DFT results

Task: estimate the PET-OMat-S (machine-learned potential) result for Co₇Ti in P6̄m2, hexagonal.
Answer: volume of the conventional unit cell (Z = 1) 89.54 Å³

Q: What does r²SCAN give for MgTeO₄ in P2₁/c, monoclinic?
A: The volume of the conventional unit cell (Z = 2) is 133.8 Å³ and the volume per atom is 11.15 Å³.

Task: estimate the GGA-PBE result for GaScO₃ in Pm3̄m, cubic.
Answer: volume of the conventional unit cell 54.00 Å³ and number of atoms in the cell 5

Q: What does PBE+D3(BJ) give for BeTe in F4̄3m, cubic?
A: The volume of the conventional unit cell (8 atoms) is 174.3 Å³.

Q: What does r²SCAN give for Mn₂SrSiP in P4/mmm, tetragonal?
A: The volume of the conventional unit cell (Z = 2) is 193.4 Å³ and the volume per atom is 19.34 Å³.

Task: estimate the PET-OMAD-S (machine-learned potential) result for GaAlH₆ in Imma, orthorhombic.
Answer: volume of the conventional unit cell 386.6 Å³, number of formula units Z 4 and volume per atom 12.08 Å³

Task: estimate the GGA-PBEsol result for SrVSb2 in I4/mmm (remark: not the ground state).
Answer: volume of the conventional unit cell (16 atoms) 411.0 Å³ and volume per atom 25.69 Å³

Q: What does r²SCAN give for W₂B in I4/mcm, tetragonal?
A: The volume of the conventional unit cell (12 atoms) is 147.1 Å³ and the volume per atom is 12.26 Å³.